Computed values

AlGeIn3O8 (space group Cm) by GGA-PBEsol (remark: without LO-TO splitting) → maximum zone-center phonon frequency (no LO-TO splitting) 752 cm-1
Cu2GaMn (space group Fm-3m) by PET-OMat-S (machine-learned potential) → softest optical mode frequency at q = 0 (negative if unstable) 144.3 cm-1
GeIn2Na2S6 (space group Cc) by r2SCAN+rVV10 → shear modulus 10.5 GPa, tensile modulus 27.7 GPa, lateral contraction ratio ν 0.32, mass per unit volume 3.27 g/cm^3, bulk modulus under hydrostatic loading 23.5 GPa, Ranganathan–Ostoja-Starzewski anisotropy index 1.3 [experiment: density = 3.255 g/cm³ (monoclinic, from X-ray cell)]
AlTe (space group Fm-3m), +1.5% uniaxial strain along [001], other dimensions held by GGA-PBEsol → softest optical mode frequency at q = 0 (negative if unstable) 117.8 cm-1
SnSe2 (tin diselenide) (space group R-3m), for T = 600 K by r2SCAN+rVV10 → median mean free path of heat-carrying phonons 15 nm, median phonon group velocity (heat-carrying modes) 2.3 km s⁻¹, median phonon lifetime (heat-carrying modes) 4.7 ps
FeO6TaZr (space group P4_2nm) by HSE → computed minimum direct band gap 3.66 eV, computed SOC-corrected band gap 3.59 eV
GeLa2P (space group Cmcm) by r2SCAN+rVV10 → ε2 at 3 eV excluding the intraband (Drude) term 12, ε2 at 5 eV excluding the intraband (Drude) term 7.2
FeMn8Nb3 (space group P3m1) by r²SCAN → EFG tensor eigenvalue Vzz for Fe -1.72 ×10²¹ V/m², asymmetry parameter η of the Fe EFG tensor 0.46
AlC4LiN4 (space group P-43m) by r²SCAN → average volume per atom 21 Å3/atom
BGa2In2N5 (space group I-4m2) by HSE → computed band gap 1.9 eV
trigonal CaIr2P2(0001) grown on cubic Si(111) by r2SCAN+rVV10 with HSE06 band edges → valence band step from Si to CaIr2P2 0.425 eV, conduction band step from Si to CaIr2P2 -0.0193 eV
GaTiV2 (space group Cmcm) by r²SCAN → g(EF) 0.98 per eV per atom
hexagonal boron nitride, C_N–B_N pair by HSE (remark: B_N–C_N(+3) may not be converged; shallow levels aren't counted) → max. stable charge state 3 e
Cu3Zn2 (space group Fdd2) by r²SCAN → real part ε1 of the complex permittivity for 633 nm light -12, imaginary part of the dielectric function at 633 nm 15
AlCa2GaO2Y4 (space group I4/mmm) by optB88-vdW (remark: doubtful: it includes the strain energy of another functional's geometry) → formation enthalpy -1.6 eV/atom
orthorhombic O4Pr2SiTe by r²SCAN → Pugh's ratio B/G 2.09, vl 5.42 km s⁻¹, vt 2.93 km s⁻¹, mean sound velocity vm 3.27 km s⁻¹, Debye temperature 383 K, minimum lattice thermal conductivity 0.97 W/mK